Sn4PbS2Se3 in Imm2, #44, at a pressure of 2 GPa / DFT (r2SCAN) / lowest optical phonon at the zone centre (negative if imaginary) -87.31 cm⁻¹
Ca2PtGaO6 in R-3, #148, at a pressure of 8 GPa / DFT (r2SCAN) / lowest optical phonon at the zone centre (negative if imaginary) 69.24 cm⁻¹
molybdenum mononitride (MoN) in P63/mmc, #194, biaxially strained by +2.4% in the (10-10) plane / DFT (PBEsol) / lowest optical phonon at the zone centre (negative if imaginary) 97.39 cm⁻¹
Na2CaGeCl6 in R3, #146, biaxially strained by -1.5% in the (0001) plane / DFT (PBEsol) / lowest optical phonon at the zone centre (negative if imaginary) 75.73 cm⁻¹ / mean electronic relative permittivity 3.345 / long-wavelength refractive index (mean over directions) 1.829 / birefringence (extraordinary less ordinary index) 0.019
MgY2ScAs in P4/mmm / HISS / lowest optical phonon at the zone centre (negative if imaginary) 73.99 cm⁻¹
Cu2Sb-type manganese aluminum germanide, biaxially strained by -1% in the (110) plane / DFT (r2SCAN) / lowest optical phonon at the zone centre (negative if imaginary) 124.0 cm⁻¹
ZrMo2SiC4 in P3m1, #156 / DFT (r2SCAN) / lowest optical phonon at the zone centre (negative if imaginary) 85.01 cm⁻¹
Pd2AuZn3 in P4/mmm, +1.5% biaxial strain in the (001) plane / DFT (r2SCAN) / lowest optical phonon at the zone centre (negative if imaginary) 60.82 cm⁻¹
Sc3NiIn2 in P4/mmm, #123 / PET-OMat-S (machine-learned potential) / lowest optical phonon at the zone centre (negative if imaginary) 72.24 cm⁻¹
Hg7S5Se2 in R3m, #160 / DFT (PBEsol) / lowest optical phonon at the zone centre (negative if imaginary) 14.75 cm⁻¹ / mean lattice thermal conductivity at 300 K 0.837 W/(m K) / lattice thermal conductivity across the c axis at 300 K 0.801 W/(m K) / mean lattice thermal conductivity at 300 K with a single isotope of each element 0.839 W/(m K)
NaH3N3C3O3Cl in R3m, #160 / DFT (PBEsol) / lowest optical phonon at the zone centre (negative if imaginary) 54.53 cm⁻¹ / mean electronic relative permittivity 2.347 / long-wavelength refractive index (mean over directions) 1.532 / birefringence (extraordinary less ordinary index) -0.251
ordered Ta0.5Nb1.5Se in P4mm, #99, biaxially strained by +3% in the (001) plane / rVV10 / lowest optical phonon at the zone centre (negative if imaginary) 50.01 cm⁻¹
CrB-type niobium monoboride, (001)-plane biaxial strain: +1.6%, cell clamped out of plane / SevenNet-0 (machine-learned potential) / lowest optical phonon at the zone centre (negative if imaginary) 107.0 cm⁻¹
Li4OCl2 in I4/mmm, #139 / DFT (r2SCAN) / lowest optical phonon at the zone centre (negative if imaginary) 125.0 cm⁻¹ / mean electronic relative permittivity 2.871 / long-wavelength refractive index (mean over directions) 1.694 / birefringence (extraordinary less ordinary index) -0.004
Pd3Cu in Pmm2 / PET-OMAD-S (machine-learned potential) / lowest optical phonon at the zone centre (negative if imaginary) 83.45 cm⁻¹
LaBiIn2O6 in Imm2, #44 / DFT (r2SCAN) / lowest optical phonon at the zone centre (negative if imaginary) -77.73 cm⁻¹ / mean electronic relative permittivity 5.123 / long-wavelength refractive index (mean over directions) 2.263
HgGa2SeTe3 in P1, #1 / DFT (r2SCAN) / lowest optical phonon at the zone centre (negative if imaginary) 39.71 cm⁻¹
CaPd3B in P4mm, +1.5% shear strain between [001] and [110] / PET-OMat-S (machine-learned potential) / lowest optical phonon at the zone centre (negative if imaginary) 104.6 cm⁻¹
RbNa2P in Fm-3m, #225 / DFT (PBEsol) / lowest optical phonon at the zone centre (negative if imaginary) 105.3 cm⁻¹ / birefringence (extraordinary less ordinary index) 0.000
Ba2Cu3AgO4 in C2/m, #12, [010] axis strained uniaxially by +2% / DFT (PBEsol) / lowest optical phonon at the zone centre (negative if imaginary) 30.37 cm⁻¹ / mean electronic relative permittivity 6.229 / long-wavelength refractive index (mean over directions) 2.496
CoSb2-type iridium pernitride, (010)-plane biaxial strain: +2.4%, cell clamped out of plane / hybrid DFT (HSE06) / lowest optical phonon at the zone centre (negative if imaginary) 172.9 cm⁻¹
ordered Zn0.75Cd0.25S0.25Se0.5Te0.25 in P1, #1 / DFT (r2SCAN) / lowest optical phonon at the zone centre (negative if imaginary) 59.59 cm⁻¹ / mean electronic relative permittivity 6.617 / long-wavelength refractive index (mean over directions) 2.572
Ba2InO3Br in P4/nmm, +1% biaxial strain in the (001) plane / DFT (r2SCAN) / lowest optical phonon at the zone centre (negative if imaginary) 38.16 cm⁻¹ / mean electronic relative permittivity 3.991 / long-wavelength refractive index (mean over directions) 1.998
SrPtSn2Si in I4mm, #107 / HISS / lowest optical phonon at the zone centre (negative if imaginary) 89.14 cm⁻¹
Ta5Ni in P4/mmm, #123 / EAM (force field) / lowest optical phonon at the zone centre (negative if imaginary) 67.17 cm⁻¹
K2SnGeBr6 in R3, on the lattice of Ag2SnGeBr6 / DFT (r2SCAN) / lowest optical phonon at the zone centre (negative if imaginary) 32.93 cm⁻¹
ordered In0.8Al0.2P0.2Sb0.8 in R3m, #160 / DFT (PBEsol) / lowest optical phonon at the zone centre (negative if imaginary) 25.99 cm⁻¹
Ru3Al in Fm-3m / hybrid DFT (HSE06) / lowest optical phonon at the zone centre (negative if imaginary) 124.6 cm⁻¹
MgNbNi2 in P4/mmm / DFT (r2SCAN) / lowest optical phonon at the zone centre (negative if imaginary) 150.4 cm⁻¹
Hf5Ag in P4/mmm / hybrid DFT (HSE06) / lowest optical phonon at the zone centre (negative if imaginary) 56.30 cm⁻¹
Mg5ZnO6 in P-3m1, #164, at a pressure of 5 GPa / DFT (PBEsol) / lowest optical phonon at the zone centre (negative if imaginary) 108.5 cm⁻¹ / mean lattice thermal conductivity at 300 K 18.48 W/(m K) / lattice thermal conductivity across the c axis at 300 K 22.47 W/(m K) / lattice thermal conductivity along the c axis at 300 K 10.51 W/(m K) / mean lattice thermal conductivity at 300 K with a single isotope of each element 19.82 W/(m K)
Li5AgCu4 in Cmmm, -2.25% uniaxial strain along [100], other dimensions held / DFT (PBEsol) / lowest optical phonon at the zone centre (negative if imaginary) 59.49 cm⁻¹